LiTi3N4 (space group Cmmm) by PBEsol, quasi-harmonic to first order, at constant pressure -> PBEsol specific heat at constant pressure at 300 K 147.2 J/(mol K)
KRh2GeP (space group Pnma) by PBEsol, quasi-harmonic to first order, at constant pressure -> PBEsol specific heat at constant pressure at 300 K 117.5 J/(mol K)
Li8TeS3 (space group Pm-3m) by PET-OMAD-S (machine-learned potential) -> mean coefficient of linear thermal expansion at T = 300 K 29.53 ppm/K, mode-averaged Grüneisen parameter at T = 300 K 1.473, heat capacity at constant pressure (300 K) 267.1 J/(mol K), entropy at 298.15 K 275.9 J/(mol K)
Heusler MgNi2Sn by DFT (PBEsol) -> lowest optical-branch frequency at the BZ center (negative for an imaginary mode) 131.8 cm^-1, mean coefficient of linear thermal expansion at T = 300 K 15.37 ppm/K, mode-averaged Grüneisen parameter at T = 300 K 2.151, heat capacity at constant pressure (300 K) 97.64 J/(mol K), entropy at 298.15 K 133.80 J/(mol K)
stannite-type Cu2HgSnTe4, element: Cu by r²SCAN, harmonic -> upper-to-lower edge frequency ratio of the lowest phonon band gap (r2SCAN, 1 if no gap) 1, r2SCAN ZPE 20.1 meV per atom, r²SCAN-calculated S_vib at 298 K 362.4 J/(mol K), Cu phonon band center from r2SCAN 119 cm^-1, ⟨F⟩_Cu (r²SCAN) 61 N/m, r2SCAN rms vibrational amplitude of Cu per Cartesian direction at 0 K 0.0536 Å
EuSc4S5 (space group R-3m) by PET-OMat, by thermodynamic integration -> melting point predicted by a universal machine-learning interatomic potential 1944 K, heat of fusion by a universal potential 338 kJ/mol, volume change on fusion calculated with a universal interatomic potential 22.2 %
ErIr2In (space group Fm-3m) by PBEsol, harmonic -> PBEsol first phonon gap edge ratio (upper/lower, 1 if gapless) 1, phonon zero-point energy (ZPE) with the PBEsol functional 23.2 meV per atom, harmonic lattice entropy at 298 K from PBEsol phonons 157.6 J/(mol K)
Heusler ScNi2Sn by PET-OMAD-S (machine-learned potential) -> lowest optical-branch frequency at the BZ center (negative for an imaginary mode) 108.5 cm^-1, mean coefficient of linear thermal expansion at T = 300 K 14.99 ppm/K, mode-averaged Grüneisen parameter at T = 300 K 2.244, heat capacity at constant pressure (300 K) 97.60 J/(mol K), entropy at 298.15 K 141.04 J/(mol K)
ThPt2B2C (space group I4/mmm) by PBEsol, harmonic, at constant volume -> constant-volume heat capacity at 298 K (PBEsol, harmonic approximation) 119.4 J/(mol K)
SrFe4Sb12 (space group Im-3) by PBEsol+DMFT at 600 K with a fixed double counting, paramagnetic -> DMFT-calculated electronic gap of the paramagnet 0.0 eV, DMFT mass enhancement 1.6, γ_DMFT per f.u. 121.0 mJ/(mol K²), largest single-axis instantaneous local moment from dynamical mean-field theory 1.76 μ_B, largest long-time local moment (z component, paramagnetic DMFT) 0.7 μ_B; vs expt.: band gap = 0 eV (filled skutterudite, a metal, no gap), Sommerfeld coefficient = 87 mJ/(mol K²) (filled skutterudite, C/T extrapolated to 0 K)
BaHg (space group R-3m) by DFT (PBEsol) -> mean coefficient of linear thermal expansion at T = 300 K 21.54 ppm/K, mode-averaged Grüneisen parameter at T = 300 K 1.527, heat capacity at constant pressure (300 K) 52.06 J/(mol K), entropy at 298.15 K 119.68 J/(mol K)
NaCuTe (space group Pnma), temperature: 600 by PET-OMAD, anharmonic (SCPH), on a structure that the potential relaxed and DFT didn't -> lattice vibrational entropy at T = 600 K (SCPH, ML force field) 175.2 J/(mol K), lowest temperature of dynamical stability from SCPH with an MLIP 0.0 K
Be4SiN4 (space group Pmm2) by a learned potential, harmonic, on a structure that the potential relaxed and DFT didn't -> first phononic band gap edge ratio from a machine-learned interatomic potential (upper/lower, 1 when there is no gap) 1, vibrational zero-point energy calculated with a machine learning force field 120.9 meV per atom, vibrational entropy at 298 K from a machine-learning potential 58.5 J/(mol K)
Li4UO5 (space group I4/m) by r²SCAN+U, harmonic -> upper limit over lower limit of the lowest-frequency gap in the r2SCAN+U phonon spectrum (set to 1 without a gap) 1, r2SCAN+U ZPE 62.6 meV per atom, r2SCAN+U vibrational entropy S_vib at 298 K 192 J/(mol K), harmonic lattice specific heat at T = 298 K at the r²SCAN+U level 197 J/(mol K)
LaMg2Si2 (space group I4/mmm), element: La by PBEsol, harmonic, at constant volume -> constant-volume heat capacity at 298 K (PBEsol, harmonic approximation) 113.5 J/(mol K)
matlockite-type BaFBr (space group P4/nmm) by DFT (PBEsol) -> lowest optical-branch frequency at the BZ center (negative for an imaginary mode) 73.30 cm^-1, mean coefficient of linear thermal expansion at T = 300 K 22.45 ppm/K, mode-averaged Grüneisen parameter at T = 300 K 1.801, heat capacity at constant pressure (300 K) 74.25 J/(mol K), entropy at 298.15 K 118.56 J/(mol K)
BiZnO2I (space group P4mm) by PBEsol, harmonic -> PBEsol first phonon gap edge ratio (upper/lower, 1 if gapless) 1, phonon zero-point energy (ZPE) with the PBEsol functional 40.3 meV per atom, harmonic lattice entropy at 298 K from PBEsol phonons 161.0 J/(mol K), constant-volume heat capacity at 298 K (PBEsol, harmonic approximation) 110.5 J/(mol K)
α-KHF2 (space group I4/mcm), at 4 GPa by DFT (PBEsol) -> lowest optical-branch frequency at the BZ center (negative for an imaginary mode) 93.37 cm^-1, mean coefficient of linear thermal expansion at T = 300 K 24.52 ppm/K, mode-averaged Grüneisen parameter at T = 300 K 1.521, heat capacity at constant pressure (300 K) 71.04 J/(mol K), entropy at 298.15 K 90.20 J/(mol K); vs expt.: KHF2 (tetragonal, I4/mcm) at ambient pressure: heat capacity = 76.82 J/(mol K) (298 K); KHF2 (α, I4/mcm) at ambient pressure: standard entropy = 104.26 J/(mol K) (single crystal, 298.15 K, adiabatic calorimetry)
antifluorite Li2Te (space group Fm-3m) by PET-OMAD-S (machine-learned potential) -> lowest optical-branch frequency at the BZ center (negative for an imaginary mode) 252.5 cm^-1, mean coefficient of linear thermal expansion at T = 300 K 19.25 ppm/K, mode-averaged Grüneisen parameter at T = 300 K 0.888, heat capacity at constant pressure (300 K) 68.76 J/(mol K), entropy at 298.15 K 93.45 J/(mol K)
SrRu2P2 (space group I4/mmm) by DFT (PBEsol) -> lowest optical-branch frequency at the BZ center (negative for an imaginary mode) 100.8 cm^-1, mean coefficient of linear thermal expansion at T = 300 K 11.11 ppm/K, mode-averaged Grüneisen parameter at T = 300 K 1.229, heat capacity at constant pressure (300 K) 113.10 J/(mol K), entropy at 298.15 K 141.75 J/(mol K)
LiNi2FeO4 (space group I4/mmm) by a learned potential, quasi-harmonic to first order, at constant pressure, on a structure that the potential relaxed and DFT didn't -> Cp at 300 K (MLIP) 159.2 J/(mol K)
ReRhPt (space group Pnma), element: Pt by PBEsol, harmonic, at constant volume -> constant-volume heat capacity at 298 K (PBEsol, harmonic approximation) 71.1 J/(mol K)
ZrRuSb (space group P63mc), element: Sb by PBEsol, harmonic -> PBEsol first phonon gap edge ratio (upper/lower, 1 if gapless) 1, phonon zero-point energy (ZPE) with the PBEsol functional 27.7 meV per atom, harmonic lattice entropy at 298 K from PBEsol phonons 107.7 J/(mol K), phonon band centre of the Sb sublattice (DFT-PBEsol) 154 cm^-1, PBEsol average force constant of antimony 195 N/m, single-axis r.m.s. vibration amplitude of antimony at 0 K calculated with the PBEsol functional 0.0338 Å
PtAu4 (space group I4/m), element: Au by PBEsol, harmonic, at constant volume -> constant-volume heat capacity at 298 K (PBEsol, harmonic approximation) 122.0 J/(mol K)